V12CrAl3 (Pmmm, orthorhombic); DFT (r2SCAN); formation energy per atom: -0.13 eV/atom
La3In3ZrTe8 (R-3m, rhombohedral); PET-OMAD-S (machine-learned potential); formation energy per atom: -0.89 eV/atom
PdAu2Zn2 (R-3m, rhombohedral), at 4.5 GPa; SevenNet-0 (machine-learned potential); softest optical mode frequency at q = 0 (negative if unstable): 68.84 cm^-1
CoPS (Pca2_1, orthorhombic); DFT (r2SCAN); energy above the ground-state hull: 0.0 meV per atom; E_coh: 4.30 eV/atom; volumetric mass density: 5.13 g cm⁻³; vs experiment: CoPS (pyrite-type derivative): density = 5.08 g/cm³ (298 K, tetragonal, X-ray density)
ZrTaSn (P4/nmm, tetragonal); DFT-PBEsol; softest optical mode frequency at q = 0 (negative if unstable): 79.83 cm^-1
Sc3Au2In (P-3m1, trigonal); DFT (r2SCAN); scandium 3d occupation number per atom: 1.9; centre of gravity of the occupied Sc 3d states with respect to the Fermi energy: -2.16 eV; gold 5d occupation number per atom: 9.5; centre of gravity of the occupied Au 5d states with respect to the Fermi energy: -5.30 eV; indium 5s occupation number per atom: 1.3; centre of gravity of the occupied In 5s states with respect to the Fermi energy: -6.14 eV
Y2PdGa (P4/mmm); DFT-PBEsol; softest optical mode frequency at q = 0 (negative if unstable): 81.84 cm^-1
GaS (R-3m); r²SCAN and r²SCAN+rVV10; ω_LO,max: 360 cm^-1
Rb3GeCl7 (P4/mbm, tetragonal); r²SCAN+rVV10; formation energy per atom: -1.77 eV/atom
BaMg2Zn4Al (R-3m, rhombohedral); DFT (r2SCAN); plasma frequency ω_p: 5.19 eV; rms electron group velocity at E_F: 7.40 ×10⁵ m/s; ρ·λ: 14.5 ×10⁻¹⁶ Ω m²; minimum plasma energy ħω_p: 2.48 eV; largest principal plasma frequency: 6.11 eV; ρ × λ (best axis): 10.8 ×10⁻¹⁶ Ω m²
ordered Mg0.25Cd0.75S0.5Te0.5 (P3m1, trigonal); DFT (LDA); calculated bandgap energy: 0.00 eV
CaSn2O4 (Imma); DFT (r2SCAN); average volume per atom: 15.4 Å³/atom
CaCl2(100) grown on BeTe(110); r²SCAN+rVV10; W_sep: 0.48 J/m²; minimum distance across the interface d_min: 2.00 angstrom; interfacial dipole: 0.23 eV
Sc2TaFe (Imm2, orthorhombic); DFT (r2SCAN); absolute local spin moment on Sc including SOC: 0.15 μ_B; absolute local spin moment on Fe including SOC: 1.36 μ_B
RbV2O4(IO3)3 (Ima2, orthorhombic); DFT (r2SCAN); magnitude of the V quadrupole coupling constant: 8.72 MHz; highest NQR transition frequency for V: 1.71 MHz
ε-Bi2O3, H_i center, in the growth that favours it most; r²SCAN with HSE06 band edges; defect formation energy at mid-gap: 0.22 eV
RhGaGe2 (Cmcm, orthorhombic); DFT (r2SCAN); average volume of rhodium atoms by Bader partitioning: 17.9 Å3; average volume of gallium atoms by Bader partitioning: 14.9 Å3; average volume of germanium atoms by Bader partitioning: 16.5 Å3
TiZnIn2 (P4/mmm); DFT (r2SCAN); average volume per atom: 18.5 Å³/atom
La2Pt4ZnGa3 (P-4m2, tetragonal); DFT (r2SCAN); bare Drude plasma energy: 3.97 eV; minimum principal-axis bare plasma energy ħω_p,min: 2.84 eV; lowest volume plasmon energy E_p: 13.12 eV; plasmonic FOM (−Re ε/Im ε) at 633 nm: 0.38; solar energy absorption of an opaque layer: 39 %; T_vis of a 10 nm film: 37 %
Hg2GeSe4 (I-4, tetragonal), conduction electrons; r²SCAN with spin–orbit coupling (remark: The undoped crystal's own electrons and holes change the coefficient by 10 μV/K or more up to 10¹⁸ per cm³ at 900 K, and the second set's often at heavier doping and lower temperature too. Those values hang on the gap, and on giving electrons and holes the same relaxation time. r2SCAN usually makes a gap too narrow. HSE06 gives these bands a gap of 1.14 eV); Seebeck coefficient S at T = 600 K and doping concentration 1e+18 cm⁻³: -295 uV/K; Seebeck coefficient S at T = 600 K and doping concentration 1e+19 cm⁻³: -128 uV/K; Seebeck coefficient S at T = 600 K and doping concentration 1e+20 cm⁻³: -46 uV/K
AgVAsO6 (C2/c); r²SCAN shifted to the HSE06 gap; calculated offset of the absorption onset above the band gap: 0.07 eV; direct absorption onset at α = 10 μm⁻¹: 2.06 eV; theoretical maximum power conversion efficiency of a 0.5 μm thick solar cell from direct absorption: 23.7 %
BeGeN2 (Pna21); DFT (r2SCAN); volumetric mass density: 4.96 g cm⁻³; formation energy with respect to competing phases: -161 meV per atom; E_coh: 5.08 eV/atom
LaHg3Al (I4mm); DFT-PBEsol; DOS near E_F (about ±0.2 eV): 0.423 states/eV per atom; Hill shear modulus: 26.33 GPa; modulus of elasticity (Hill average): 70.79 GPa; elastic modulus C11: 103.9 GPa; elastic modulus C12: 51.23 GPa; elastic modulus C13: 67.15 GPa
Yb2Au3Al5 (Cmc2_1, orthorhombic); DFT (r2SCAN); net spin moment: 0.00 Bohr magnetons per atom